DFT results

## alpha-PbO (P4/nmm), C on O's site
HSE06 results
remark: further charges may be stable
(+4/+3) level relative to the valence band maximum: 0.13 eV
(+4/+3) level's depth below the conduction band minimum: 1.83 eV
(+3/+2) level relative to the valence band maximum: 0.84 eV
(+3/+2) level's depth below the conduction band minimum: 1.12 eV
(+2/−1) level relative to the valence band maximum: 1.35 eV
(+2/−1) level's depth below the conduction band minimum: 0.61 eV

## Al2Cl8Pd (P2_1/c)
r2SCAN+rVV10 results
Pugh's ratio B/G: 2.27
v_l: 2.63 km/s
transverse acoustic velocity: 1.38 km/s
Debye sound velocity v_D: 1.55 km/s
θ_D: 154 K
amorphous limit of the lattice thermal conductivity: 0.34 W/(m K)

## Tl(0001)–single-layer PtS2 interface
r2SCAN+rVV10 results
work of adhesion W_adh for rigid separation: 0.637 J m-2
interlayer distance: 2.66 Å
WF of the contact: 3.62 eV
shift of the vacuum level caused by the 2D overlayer: 1.38 eV

## C13H19N3S2 (P-1)
r2SCAN+rVV10 results
electron effective mass m*: 5.90 m_0